r2SCAN meta-GGA predicts that a dilute Sn solute in Ni8Ir18Sn [Immm] (remark: with the Sn on Ir) has a dopant heat of solution ΔH_sol of 0.13 eV, an E_sol(dopant) at the solubility limit of 0.64 eV, a dopant relaxation volume of 5.0 Å³ and a binding energy E_bind between a dopant atom and a vacancy of 0.20 eV.